Q: What does HSE06 with charged-cell correction give for 4H-SiC, doped with 10^19.4 cm⁻³ Al, grown at 2200 °C with anion share 0.9 and 10^−1 bar of hydrogen (remark: hydrogen from H2 or its compound with the anion, whichever gives it the lower chemical potential)?
A: The acceptor level is 0.213 eV.

Q: What does HSE06 defect energies with charge correction give for cubic (3C) SiC with aluminum doping of 10^19 cm⁻³, annealed at 1200 °C after growth at 1800 °C, an anion share of 0.5 and a hydrogen pressure of 10^−1 bar (remark: hydrogen from H2 or its compound with the anion, whichever gives it the lower chemical potential)?
A: The acceptor level is 0.0999 eV.